{"formula": "Cu2ZnSnS2TeSe", "sg": "Cm", "xc": "MACE-MPA-0 (machine-learned potential)", "shear modulus (Hill average) [GPa]": 19.42, "Young's modulus (Hill average) [GPa]": 52.01, "highest zone-centre vibration of the computed cell [cm⁻¹]": 279.9, "energy of mixing from Cu2ZnSnS2Se2 and Cu2ZnSnS2Te2 in the Fmm2 structure [meV/atom]": 4.605, "Poisson's ratio (Hill average)": 0.339, "longitudinal speed of sound in a polycrystal [km/s]": 3.928}
{"formula": "monoclinic GeSSeSn", "sg": "Cm, no. 8", "xc": "MACE-MPA-0 (machine-learned potential)", "shear modulus (Hill average) [GPa]": 7.78, "Young's modulus (Hill average) [GPa]": 20.09, "Poisson's ratio (Hill average)": 0.292, "longitudinal speed of sound in a polycrystal [km/s]": 2.351, "transverse speed of sound in a polycrystal [km/s]": 1.274, "elastic Debye temperature [K]": 142.5}
{"formula": "orthorhombic CaFe₄Ge₄Sr", "sg": "Cmmm, no. 65", "xc": "PET-OMat-S (machine-learned potential)", "shear modulus (Hill average) [GPa]": 45.58, "Young's modulus (Hill average) [GPa]": 110.4, "Poisson's ratio (Hill average)": 0.211, "longitudinal speed of sound in a polycrystal [km/s]": 4.517, "transverse speed of sound in a polycrystal [km/s]": 2.733, "elastic Debye temperature [K]": 346.7}
{"formula": "orthorhombic AgNbTiW", "sg": "Pmmm, no. 47", "xc": "MACE-MPA-0 (machine-learned potential)", "shear modulus (Hill average) [GPa]": 52.05, "Young's modulus (Hill average) [GPa]": 140.3, "Poisson's ratio (Hill average)": 0.348, "longitudinal speed of sound in a polycrystal [km/s]": 4.558, "transverse speed of sound in a polycrystal [km/s]": 2.203, "elastic Debye temperature [K]": 288.1}